DFT results

orthorhombic Cs1 F6 Fe1 Pd1 (Imma)
functional: r2SCAN+U
average volume per atom: 17 Å³/atom

rhombohedral C1 Ta1 W1 (R3m)
functional: r²SCAN
average DOS within approximately ±0.2 eV of the Fermi level: 0.467 states/eV per atom
mean magnitude of the group velocity on the Fermi surface: 5.363 10⁵ m/s

rhombohedral Cr3 Lu2 O12 (R32), no spin
functional: r2SCAN+U
E_form: -2.4 eV per atom

hexagonal Mg2 N3 Y1 Zn1 (P63/mmc)
functional: r²SCAN
average volume per atom: 13 Å³/atom